{"formula": "NaGaGe2O6", "sg": "C2/c", "xc": "MACE-MPA-0 (machine-learned potential)", "volume of the unit cell (Z = 4) [Å³]": 480.7}
{"formula": "gallium antimonide", "xc": "DFT (LDA)", "volume of the unit cell [Å³]": 222.2, "number of atoms in the cell": 8}
{"formula": "Hg2Mg2Se3Te", "sg": "R3m", "xc": "SOGGA", "volume of the unit cell (hexagonal axes) [Å³]": 692.3, "number of formula units Z": 3, "volume per atom [Å³]": 28.84}
{"formula": "Mg3ZnSe3Te", "sg": "Pmm2", "xc": "DFT-r2SCAN", "volume of the unit cell [Å³]": 215.2, "number of atoms in the cell": 8, "volume per atom [Å³]": 26.90}